With DFT-HSE06, we obtain for orthorhombic Mg2Cd3Se5 (Imm2, orthorhombic) a calculated band gap of 2.15 eV. With DFT-HSE06, we obtain for triclinic HfScY2La3BaO12 (P-1, triclinic) a calculated band gap of 5.98 eV. With DFT-HSE06, we obtain for Ca2CrTaO6 (C2/m) a calculated band gap of 4.10 eV. Calculations on tetragonal AlAgTe2 (P-4m2, tetragonal) with DFT-PBEsol yield a calculated band gap of 0.57 eV. When AlAgTe2 (chalcopyrite, I-42d) is measured, the band gap is 2.2 eV. Calculations on triclinic C13H14BrNO2S2 (P-1, triclinic) with r2SCAN+rVV10 yield a calculated band gap of 2.25 eV. With MS1, we obtain for orthorhombic GaAlAu4Mg2Ca2 (C222, orthorhombic) a calculated band gap of 0.00 eV. With DFT (LDA), we obtain for monoclinic Zn3Rh2Ca4 (C2/m, monoclinic) a calculated band gap of 0.00 eV. Calculations on the (010) surface of orthorhombic NiCo8Fe2Mn (Cmm2, orthorhombic) (5.2-Å-thick slab) with HSE12 yield a calculated band gap of 0.00 eV. With DFT-HSE06, we obtain for rhombohedral SnAs2Te4 (R-3m, rhombohedral) a calculated band gap of 0.42 eV. Calculations on monoclinic PaCe2Rb3Se6 (C2/m, monoclinic) with DFT-HSE06 yield a calculated band gap of 0.00 eV. With SCAN+rVV10, we obtain for SrPb2Br5Cl (Cm) a calculated band gap of 3.68 eV. Calculations on rhombohedral ZnAuMgBa (R3m, rhombohedral) with HSE12s+SOC yield a calculated band gap of 0.00 eV. Calculations on monoclinic Mg4Ba2Se5S (C2, monoclinic) with DFT-PBEsol yield a calculated band gap of 1.49 eV. With DFT-HSE06, we obtain for Na10CaSn12 (I-43m) a calculated band gap of 1.03 eV. With r2SCAN+rVV10, we obtain for CsBi11Fe12MoO38 (Imm2) a calculated band gap of 1.35 eV. Calculations on Cs10O3Br4 (I4/mmm) with r2SCAN+rVV10 yield a calculated band gap of 0.89 eV. With DFT-r2SCAN, we obtain for tetragonal GaHg2AgS4 (I-42m, tetragonal) a calculated band gap of 0.53 eV. Calculations on monoclinic BeMgS2 (Cm, monoclinic) with DFT-r2SCAN yield a calculated band gap of 3.78 eV. Calculations on orthorhombic LiNO2 (Imm2, orthorhombic) with DD-RSH-CAM yield a calculated band gap of 6.71 eV. With DFT-r2SCAN, we obtain for monoclinic GaFe6 (C2/m, monoclinic) a calculated band gap of 0.00 eV. Calculations on Ni5AuAg2 (Fmm2) with AM05 yield a calculated band gap of 0.00 eV. With DFT-HSE06, we obtain for rhombohedral Be4Mg3As4Se (R-3m, rhombohedral) a calculated band gap of 1.44 eV. With an optimally tuned hybrid with spin-orbit coupling, we obtain for monoclinic Ga2Si2O7 (P21/c, monoclinic) a calculated band gap of 7.51 eV. With DFT-HSE06, we obtain for AgHf2TeO8 (Cmmm) a calculated band gap of 2.09 eV.